r2SCAN+rVV10 gives CuCoMnSe$_3$ (copper cobalt manganese selenide) in P2$_1$/m, No. 11 an occupation n_3d per Cu atom of 9.6, a copper 3d band centre (filled states only, Fermi level at zero) of -2.69 eV, an occupation n_3d per Co atom of 7.6, a cobalt 3d band centre (filled states only, Fermi level at zero) of -2.90 eV, an occupation n_3d per Mn atom of 5.4 and a manganese 3d band centre (filled states only, Fermi level at zero) of -3.08 eV.

r2SCAN+rVV10 gives KAuI$_2$Br$_2$ in P2$_1$/c, No. 14 an occupation n_4p per Br atom of 5.4 and a barycentre of the filled part of the Br 4p band referenced to the valence band edge E$_v$ of -1.99 eV.

DFT (r2SCAN) predicts that intermetallic Y$_2$RhGa$_2$ in C2/m, No. 12 has an occupation n_4d per Y atom of 1.9, an yttrium 4d band centre (filled states only, Fermi level at zero) of -1.93 eV, an occupation n_4d per Rh atom of 8.3, a rhodium 4d band centre (filled states only, Fermi level at zero) of -2.42 eV, an occupation n_4s per Ga atom of 1.1 and a gallium 4s band centre (filled states only, Fermi level at zero) of -6.48 eV.

DFT (r2SCAN) predicts that CaBi$_2$SnO$_6$ (calcium bismuth tin oxide) in R3, No. 146 has an occupation n_6s per Bi atom of 1.8, a barycentre of the filled part of the Bi 6s band referenced to the valence band edge E$_v$ of -8.32 eV, an occupation n_6p per Bi atom of 1.4, a barycentre of the filled part of the Bi 6p band referenced to the valence band edge E$_v$ of -3.32 eV, an occupation n_5s per Sn atom of 0.7 and a barycentre of the filled part of the Sn 5s band referenced to the valence band edge E$_v$ of -6.11 eV.

DFT (r2SCAN) predicts that intermetallic Y$_2$AgAu$_4$Al$_3$ in P$\bar{4}$m2, No. 115 has an occupation n_3p per Al atom of 2.5 and an aluminum 3p band centre (filled states only, Fermi level at zero) of -3.29 eV.

r2SCAN+U gives PbCuP$_2$O$_7$ in P2$_1$/c, No. 14 an occupation n_6s per Pb atom of 1.9, a barycentre of the filled part of the Pb 6s band referenced to the valence band edge E$_v$ of -4.72 eV, an occupation n_6p per Pb atom of 0.8, a barycentre of the filled part of the Pb 6p band referenced to the valence band edge E$_v$ of -3.78 eV, an occupation n_3d per Cu atom of 9.2 and a barycentre of the filled part of the Cu 3d band referenced to the valence band edge E$_v$ of -3.24 eV.

DFT (r2SCAN) predicts that La2Pd3PtSn2 in P3m1 has an occupation n_5d per La atom of 2.0, a lanthanum 5d band centre (filled states only, Fermi level at zero) of -2.64 eV, an occupation n_4f per La atom of 0.2, a lanthanum 4f band centre (filled states only, Fermi level at zero) of -2.23 eV, an occupation n_4d per Pd atom of 9.3 and a palladium 4d band centre (filled states only, Fermi level at zero) of -3.20 eV.

r2SCAN+U predicts that AgPuF5 in C2/c has an occupation n_4d per Ag atom of 9.9, a barycentre of the filled part of the Ag 4d band referenced to the valence band edge E$_v$ of -0.60 eV, an occupation n_6d per Pu atom of 1.1, a barycentre of the filled part of the Pu 6d band referenced to the valence band edge E$_v$ of -4.73 eV, an occupation n_5f per Pu atom of 4.7 and a barycentre of the filled part of the Pu 5f band referenced to the valence band edge E$_v$ of -1.91 eV.

r2SCAN+rVV10 predicts that intermetallic BaPt$_2$Bi$_2$ in P2$_1$/m, No. 11 has an occupation n_5p per Ba atom of 6.0, a barium 5p band centre (filled states only, Fermi level at zero) of -13.70 eV, an occupation n_5d per Pt atom of 9.2, a platinum 5d band centre (filled states only, Fermi level at zero) of -3.11 eV, an occupation n_6s per Bi atom of 1.8 and a bismuth 6s band centre (filled states only, Fermi level at zero) of -11.25 eV.

DFT (r2SCAN) gives Mg$_2$SnNb$_2$O$_8$ (magnesium tin niobium oxide) in C2/c, No. 15 an occupation n_2p per O atom of 5.0 and a barycentre of the filled part of the O 2p band referenced to the valence band edge E$_v$ of -3.58 eV.

r2SCAN+U gives CaBiFe$_2$O$_6$ (calcium bismuth iron oxide) in I4mm, No. 107 an occupation n_6s per Bi atom of 1.8, a bismuth 6s band centre (filled states only, Fermi level at zero) of -8.72 eV, an occupation n_6p per Bi atom of 1.3, a bismuth 6p band centre (filled states only, Fermi level at zero) of -3.71 eV, an occupation n_3d per Fe atom of 5.7 and an iron 3d band centre (filled states only, Fermi level at zero) of -5.64 eV.

r2SCAN+rVV10 predicts that Zn$_3$AsI$_3$ in Pm, No. 6 has an occupation n_3d per Zn atom of 10, a barycentre of the filled part of the Zn 3d band referenced to the valence band edge E$_v$ of -6.72 eV, an occupation n_4s per As atom of 1.8, a barycentre of the filled part of the As 4s band referenced to the valence band edge E$_v$ of -10.33 eV, an occupation n_4p per As atom of 4.6 and a barycentre of the filled part of the As 4p band referenced to the valence band edge E$_v$ of -1.86 eV.

DFT (r2SCAN) predicts that La2PdIn in P4/mmm has an occupation n_5d per La atom of 2.1, a lanthanum 5d band centre (filled states only, Fermi level at zero) of -1.95 eV, an occupation n_4f per La atom of 0.2, a lanthanum 4f band centre (filled states only, Fermi level at zero) of -1.60 eV, an occupation n_4d per Pd atom of 9.2 and a palladium 4d band centre (filled states only, Fermi level at zero) of -3.23 eV.

DFT (r2SCAN) gives Sr$_3$B$_2$N$_4$ in Immm, No. 71 an occupation n_2p per B atom of 1.5, a barycentre of the filled part of the B 2p band referenced to the valence band edge E$_v$ of -3.42 eV, an occupation n_2p per N atom of 4.4 and a barycentre of the filled part of the N 2p band referenced to the valence band edge E$_v$ of -2.52 eV.

DFT (r2SCAN) predicts that La$_2$NiNpS$_5$ (lanthanum nickel neptunium sulfide) in Cmc2$_1$, No. 36 has an occupation n_5d per La atom of 1.8, an occupation n_4f per La atom of 0.2, a lanthanum 4f band centre (filled states only, Fermi level at zero) of -2.61 eV, an occupation n_3d per Ni atom of 8.7, a nickel 3d band centre (filled states only, Fermi level at zero) of -1.91 eV and an occupation n_6d per Np atom of 2.1.

DFT (r2SCAN) predicts that intermetallic Mg$_2$IrSn in P6$_3$/mmc, No. 194 has an occupation n_5d per Ir atom of 8.5, an iridium 5d band centre (filled states only, Fermi level at zero) of -2.51 eV, an occupation n_5s per Sn atom of 1.6, a tin 5s band centre (filled states only, Fermi level at zero) of -8.00 eV, an occupation n_5p per Sn atom of 3.4 and a tin 5p band centre (filled states only, Fermi level at zero) of -3.30 eV.

DFT (r2SCAN) predicts that Ba$_2$SrTi$_3$O$_9$ (barium strontium titanium oxide) in Cmm2, No. 35 has an occupation n_5p per Ba atom of 5.9, a barycentre of the filled part of the Ba 5p band referenced to the valence band edge E$_v$ of -10.19 eV, an occupation n_3d per Ti atom of 2.0, a barycentre of the filled part of the Ti 3d band referenced to the valence band edge E$_v$ of -3.15 eV, an occupation n_2p per O atom of 5.1 and a barycentre of the filled part of the O 2p band referenced to the valence band edge E$_v$ of -2.20 eV.

DFT (r2SCAN) predicts that NaZn(CO$_3$)(OH) in Pc, No. 7 has an occupation n_2p per O atom of 5.0 and a barycentre of the filled part of the O 2p band referenced to the valence band edge E$_v$ of -3.34 eV.

DFT (r2SCAN) predicts that Zr6FeP2 in P-62m has an occupation n_4d per Zr atom of 3.1, a zirconium 4d band centre (filled states only, Fermi level at zero) of -1.83 eV, an occupation n_3d per Fe atom of 6.8, an iron 3d band centre (filled states only, Fermi level at zero) of -2.31 eV, an occupation n_3p per P atom of 3.8 and a phosphorus 3p band centre (filled states only, Fermi level at zero) of -3.87 eV.

DFT (r2SCAN) gives RbSO3F in Pnma an occupation n_2p per F atom of 5.5 and a barycentre of the filled part of the F 2p band referenced to the valence band edge E$_v$ of -4.73 eV.

r2SCAN+rVV10 gives Tl$_2$SrSnCl$_6$ (thallium strontium tin chloride) in R3, No. 146 an occupation n_3p per Cl atom of 5.6 and a barycentre of the filled part of the Cl 3p band referenced to the valence band edge E$_v$ of -2.28 eV.

DFT (r2SCAN) gives MgAlB$_4$ (magnesium aluminum boride) in Pbam, No. 55 an occupation n_3p per Al atom of 1.7, an aluminum 3p band centre (filled states only, Fermi level at zero) of -7.31 eV, an occupation n_2p per B atom of 2.8 and a boron 2p band centre (filled states only, Fermi level at zero) of -4.71 eV.

r2SCAN+rVV10 gives C$_{13}$H$_8$Br$_2$INO in P$\bar{1}$, No. 2 an occupation n_2p per C atom of 2.7, a barycentre of the filled part of the C 2p band referenced to the valence band edge E$_v$ of -5.23 eV, an occupation n_1s per H atom of 0.7, a barycentre of the filled part of the H 1s band referenced to the valence band edge E$_v$ of -6.42 eV, an occupation n_2p per O atom of 4.6 and a barycentre of the filled part of the O 2p band referenced to the valence band edge E$_v$ of -5.12 eV.

DFT (r2SCAN) gives Zr2Rh2Ga3 in C2/m an occupation n_4p per Ga atom of 2.3 and a gallium 4p band centre (filled states only, Fermi level at zero) of -3.44 eV.